Computed values

With r2SCAN+U, we obtain for NiIn2GeO6 (R3) (T = 600 K) a median free path (heat carriers) of 37 nm, a median speed (heat carriers) of 3.3 km/s and a median lifetime (heat carriers) of 8.8 ps.

With r2SCAN+rVV10, we obtain for InCrSe3 (Pnma) (T = 300 K) a median free path (heat carriers) of 64 nm, a median speed (heat carriers) of 1.7 km/s and a median lifetime (heat carriers) of 37 ps.

Calculations on YOS (Cmce) (T = 300 K) with r2SCAN meta-GGA yield a median free path (heat carriers) of 9.9 nm, a median speed (heat carriers) of 3.4 km/s and a median lifetime (heat carriers) of 3.4 ps.

Calculations on Ba3P4 (Fdd2) (T = 300 K) with r2SCAN+rVV10 yield a median free path (heat carriers) of 41 nm, a median speed (heat carriers) of 2.0 km/s and a median lifetime (heat carriers) of 19 ps.

Calculations on LaSb5O12 (R-3m) (at 300 K) with r2SCAN meta-GGA yield a median free path (heat carriers) of 44 nm, a median speed (heat carriers) of 2.8 km/s and a median lifetime (heat carriers) of 17 ps.

With r2SCAN+rVV10, we obtain for ordered Hg0.5Zn0.5Te (I-42d) (T = 300 K) a median free path (heat carriers) of 39 nm, a median speed (heat carriers) of 1.6 km/s and a median lifetime (heat carriers) of 29 ps.

With r2SCAN+rVV10, we obtain for RaFe2Se4 (I4/m) (T = 300 K) a median free path (heat carriers) of 4.9 nm, a median speed (heat carriers) of 1.5 km/s and a median lifetime (heat carriers) of 3.2 ps.

With r2SCAN meta-GGA, we obtain for AgB3O5 (Pna21) (T = 300 K) a median free path (heat carriers) of 2.8 nm, a median speed (heat carriers) of 1.9 km/s and a median lifetime (heat carriers) of 1.5 ps.

Calculations on BiMg2FeO6 (R3) (T = 600 K) with r2SCAN+U yield a median free path (heat carriers) of 38 nm, a median speed (heat carriers) of 3.5 km/s and a median lifetime (heat carriers) of 8.4 ps.

With r2SCAN+rVV10, we obtain for Sr2SnSbAs (P21/m) (T = 600 K) a median free path (heat carriers) of 14 nm, a median speed (heat carriers) of 1.6 km/s and a median lifetime (heat carriers) of 7.9 ps.

Calculations on Hg2OCl (C2/c) (at 300 K) with r2SCAN meta-GGA yield a median free path (heat carriers) of 19 nm, a median speed (heat carriers) of 1.3 km/s and a median lifetime (heat carriers) of 12 ps.

With r2SCAN meta-GGA, we obtain for spinel ZnCr2Se4 (T = 600 K) a median free path (heat carriers) of 56 nm, a median speed (heat carriers) of 2.5 km/s and a median lifetime (heat carriers) of 18 ps.

Calculations on Hf2Pd2GaSb (I-42d) (T = 600 K) with r2SCAN meta-GGA yield a median free path (heat carriers) of 41 nm, a median speed (heat carriers) of 2.3 km/s and a median lifetime (heat carriers) of 13 ps.

Calculations on hexagonal ZrO (P-62m) (T = 300 K) with r2SCAN meta-GGA yield a median free path (heat carriers) of 79 nm, a median speed (heat carriers) of 3.8 km/s and a median lifetime (heat carriers) of 20 ps.

With r2SCAN meta-GGA, we obtain for Ba2AlRuO6 (Fm-3m) (at 300 K) a median free path (heat carriers) of 53 nm, a median speed (heat carriers) of 3.6 km/s and a median lifetime (heat carriers) of 9.7 ps.

Calculations on Ti2Pd3 (Cmcm) (T = 600 K) with r2SCAN meta-GGA yield a median free path (heat carriers) of 3.1 nm, a median speed (heat carriers) of 1.9 km/s and a median lifetime (heat carriers) of 1.7 ps.

With r2SCAN meta-GGA, we obtain for PtSnSe (Pca21) (at 300 K) a median free path (heat carriers) of 110 nm, a median speed (heat carriers) of 2.2 km/s and a median lifetime (heat carriers) of 48 ps.

Calculations on Sr6Te5Se (C2/m) (T = 300 K) with r2SCAN+rVV10 yield a median free path (heat carriers) of 32 nm, a median speed (heat carriers) of 1.8 km/s and a median lifetime (heat carriers) of 17 ps.

Calculations on Ca3LaRhO6 (R-3c) (T = 300 K) with r2SCAN meta-GGA yield a median free path (heat carriers) of 4.8 nm, a median speed (heat carriers) of 2.2 km/s and a median lifetime (heat carriers) of 2.2 ps.

With r2SCAN+rVV10, we obtain for Ga2Te3 (I41md) (T = 600 K) a median free path (heat carriers) of 13 nm, a median speed (heat carriers) of 1.4 km/s and a median lifetime (heat carriers) of 9.9 ps.

Calculations on Ge2P2S6 (Pc) (T = 300 K) with r2SCAN+rVV10 yield a median free path (heat carriers) of 25 nm, a median speed (heat carriers) of 2.0 km/s and a median lifetime (heat carriers) of 12 ps.

Calculations on wurtsalt ZnZrN2 (T = 600 K) with r2SCAN meta-GGA yield a median free path (heat carriers) of 7.8 nm, a median speed (heat carriers) of 3.3 km/s and a median lifetime (heat carriers) of 1.7 ps.

Calculations on AgAlSiS4 (I-4) (T = 300 K) with r2SCAN meta-GGA yield a median free path (heat carriers) of 110 nm, a median speed (heat carriers) of 2.3 km/s and a median lifetime (heat carriers) of 41 ps.

With r2SCAN+rVV10, we obtain for ErAgTe2 (P-421m) (T = 300 K) a median free path (heat carriers) of 33 nm, a median speed (heat carriers) of 1.6 km/s and a median lifetime (heat carriers) of 19 ps.

Calculations on Li2Ni3AsO8 (R-3) (T = 300 K) with r2SCAN+U yield a median free path (heat carriers) of 78 nm, a median speed (heat carriers) of 4.1 km/s and a median lifetime (heat carriers) of 18 ps.

With r2SCAN meta-GGA, we obtain for Ca2GaRuO6 (P21/c) (T = 300 K) a median free path (heat carriers) of 31 nm, a median speed (heat carriers) of 3.8 km/s and a median lifetime (heat carriers) of 7.3 ps.

With r2SCAN+U, we obtain for SrFe(PO4)F2 (P21/c) (T = 300 K) a median free path (heat carriers) of 1.8 nm, a median speed (heat carriers) of 1.9 km/s and a median lifetime (heat carriers) of 1.2 ps.

With r2SCAN meta-GGA, we obtain for Cr4GeS8 (F-43m) (T = 600 K) a median free path (heat carriers) of 60 nm, a median speed (heat carriers) of 3.1 km/s and a median lifetime (heat carriers) of 17 ps.

With r2SCAN meta-GGA, we obtain for Na2TeO3 (P21/c) (T = 300 K) a median free path (heat carriers) of 15 nm, a median speed (heat carriers) of 2.4 km/s and a median lifetime (heat carriers) of 6.3 ps.

Calculations on Ir4Si5 (P21/m) (T = 600 K) with r2SCAN meta-GGA yield a median free path (heat carriers) of 23 nm, a median speed (heat carriers) of 2.5 km/s and a median lifetime (heat carriers) of 9.1 ps.

With r2SCAN meta-GGA, we obtain for Sr3TeO6 (P21/c) (T = 600 K) a median free path (heat carriers) of 8.5 nm, a median speed (heat carriers) of 2.9 km/s and a median lifetime (heat carriers) of 2.7 ps.

Calculations on alpha-NbPd3 (T = 300 K) with r2SCAN meta-GGA yield a median free path (heat carriers) of 15 nm, a median speed (heat carriers) of 2.0 km/s and a median lifetime (heat carriers) of 8.6 ps.